- chalcopyrite AgAlTe2 (103) contacted by hexagonal Pt2Si3 (10-10): r2SCAN+rVV10 with HSE06 band edges (remark: this method failed a lab check: a barrier's change between two metals on one substrate) Schottky barrier to the conduction band 1.03 eV, Schottky barrier to the valence band 0.93 eV
- Co4Sn5 [C2/m, No. 12], no spin: r2SCAN cell volume per atom 17 Å³ per atom
- Pb3SnTe4 [P4/mmm, No. 123], Va_Sn, in the growth that favours it most: r2SCAN+rVV10 with HSE06 band edges formation energy E_f of the defect with charge 0 for a Fermi level at the top of the valence band 0.28 eV, formation energy E_f of the defect with charge -1 for a Fermi level at the top of the valence band 0.28 eV, formation energy E_f of the defect with charge -2 for a Fermi level at the top of the valence band 0.29 eV
- NaCaTmS3 [Imm2, No. 44], temperature: 300: r2SCAN+rVV10 lattice thermal conductivity κL in the c direction at 300 K from the phonon BTE with the r2SCAN functional 4.31 W/mK
- CsRbLi2Zn2O4 [C222], -1% uniaxial strain along [001]: DSH calculated Eg^dir 5.841 eV
- TlAgThSe3 [Cmcm, No. 63], at 300 K: r2SCAN+rVV10 median velocity of phonons carrying heat along the best-conducting direction 1.1 km/s, κ-weighted median phonon lifetime for transport along the most conductive direction 3.0 ps
- zinc aluminum selenide (ZnAl2Se4) [I-4, No. 82], positive charge carriers (holes): r2SCAN + SOC S at carrier concentration 1e+18 cm⁻³ and T = 300 K 599 μV K⁻¹, S at carrier concentration 1e+19 cm⁻³ and T = 300 K 402 μV K⁻¹, S at carrier concentration 1e+20 cm⁻³ and T = 300 K 218 μV K⁻¹, S at carrier concentration 1e+21 cm⁻³ and T = 300 K 97 μV K⁻¹
- NiRh4Pd [P4/mmm, No. 123]: r2SCAN (remark: metallic, and in good metals electrons carry most of the heat) bulk/shear modulus ratio 2.02, longitudinal sound velocity 5.57 km/s, transverse acoustic velocity 3.04 km/s, Debye-averaged speed of sound 3.39 km/s, Debye characteristic temperature 423 K, minimum lattice thermal conductivity κ_min 1.1 W/mK
- Zn3Ni4Sb2O12 [C2/c]: HSE06 highest Ni on-site moment magnitude within atom-centered spheres 1.70 μB, highest O on-site moment magnitude within atom-centered spheres 0.14 μB
- Ir2Al5 [P63/mmc]: r2SCAN unscreened Drude ħω_p 2.13 eV, smallest principal Drude plasma energy ħω_p 1.68 eV, lowest plasmon energy ħω_pl 19.88 eV, total solar absorptance of an opaque surface 51 %, visible transmittance T_vis at a film thickness of 10 nm 25 %, width of the hyperbolic frequency range 0.00 eV
- CaCu2Zn2 [I4/mmm, No. 139]: r2SCAN ΔEf -0.2 eV/atom
- Ca6Se3O2 [C2/m, No. 12], -1% biaxial strain in the (001) plane: r2SCANh calculated band-gap energy 0.7 eV
- Ti6AlP2 [P-62m, No. 189]: r2SCAN ⟨q_Bader⟩(Ti) 0.97 e, ⟨q_Bader⟩(Al) -1.73 e, ⟨q_Bader⟩(P) -2.04 e
- LaAg4Zn8 [I4/mmm, No. 139]: r2SCAN Fermi-level density of states 0.49 per eV per atom
- ScFePd4Ga2 [P4/mmm, No. 123]: r2SCAN intraband plasma frequency 3.76 eV, Fermi-surface rms average of vF 3.85 ×10⁵ m/s, interconnect figure of merit ρλ 15.9 ×10⁻¹⁶ Ω m², lowest plasma frequency ωp 2.77 eV, ωp,max 4.17 eV, product of resistivity and electron mean free path along the most favourable axis 13.1 ×10⁻¹⁶ Ω m²
- SrCaZnAs2 [Cmc21]: r2SCAN and r2SCAN+rVV10 maximum polar LO phonon wavenumber 263 cm-1
- crystalline W3Hf on top of a-ZrO2, with 4.5 O/nm² at the interface: r2SCAN with HSE06 band edges (remark: a learned potential made the glass; doubtful) Schottky barrier to the valence band 4.059 eV
- KYTeS [R3m, No. 160]: r2SCAN+rVV10 shifted to the HSE06 gap zero-frequency electronic refractive index 2.36, ε∞ 5.59, refractive index at a wavelength of 589 nm 2.58, long-wavelength Δn 0.144, optical birefringence at 589 nm 0.260, optical absorption edge at 1 μm⁻¹ (direct transitions only) 2.94 eV
- BaHf(BO3)2 [R-3c, No. 167], Si_B: r2SCAN with HSE06 band edges full width at half maximum of the emission band at 300 K for hole capture at charge 0 0.87 eV
- VMnGa [I4mm]: r2SCAN cell volume per atom 14 Å³ per atom
- Fe5Mn2Ni5 [C2/m]: HSE06 (remark: doubtful: it includes the strain energy of another functional's geometry) ΔEf 0.1 eV/atom
- CoPtN [R-3m, No. 166]: r2SCAN second-order elastic constant C11 474 GPa, second-order elastic constant C12 188 GPa, second-order elastic constant C13 153 GPa, second-order elastic constant C33 492 GPa, second-order elastic constant C44 95.0 GPa, second-order elastic constant C14 -28.7 GPa
- Ba2ZnZrTe5 [Cmc2_1, No. 36]: r2SCAN+rVV10 ΔE_hull 25 meV per atom, E_coh 4.12 eV/atom, D_calc 5.83 g/cm^3, formation energy per atom including spin-orbit coupling -1.379 eV/atom
- Hf2Ni2Zn3 [C2/m, No. 12], (1 0 0) face, 4.1 Å film: optPBE-vdW density of states N(E) averaged over approximately EF ± 0.2 eV 0.931 states/eV per atom